Simulation summary

## ThCe2BaO6 [P-3m1]
r2SCAN+U results
density: 7.48 g/cm³
energy above competing phases: 37 meV/atom

## Al2Mg3O6 [R3m], (0001)-plane biaxial strain: +1.6%, cell clamped out of plane
PBE+D3 results
mean electron mass: 0.34 electron masses

## YTeSe [P4/nmm]
r2SCAN meta-GGA results
least plasma energy over polarisations: 0.84 eV
share of sunlight that a flat surface absorbs: 49 %
reflectance at 633 nm: 41 %
plasmonic quality −ε1/ε2 at 633 nm: 0.00
contrast of the reflectance between polarisations at 633 nm: 14 points

## Au2CdBa2O6 [P2/m], nonmagnetic calculation
r2SCAN+rVV10 results
volume: 17.8 Å³ per atom

## beta-cristobalite SiO2 [I-42d], biaxially strained by -1.5% in the (110) plane
HSE06@PBE results
theoretical band gap: 7.84 eV
experiment: unstrained SiO2 (hexagonal, P3121): band gap 8.9 eV (direct)

## LaZn [Pm-3m], on the lattice of LaCd
r2SCAN meta-GGA results
theoretical band gap: 0.00 eV
experiment: unstrained LaZn (B2, Pm-3m): band gap 0 eV (a metal, no gap)

## AlTaO4 [I41md]
r2SCAN, for one domain at 0 K results
size of the longitudinal piezoelectric coefficient d along c: 2.5 pC/N

## AlB2-type VB2 [P6/mmm], at p = 5 GPa
DFT-LDA results
density of states within about 0.2 eV of the Fermi level: 0.376 states/eV per atom
mean Fermi velocity: 5.165 10⁵ m/s
Drude plasma energy (mean over directions): 6.306 eV
Drude plasma energy (in the basal plane): 6.018 eV
Drude plasma energy (along c): 6.847 eV
resistivity times mean free path, ρλ (mean over directions): 6.959 10⁻¹⁶ Ω m²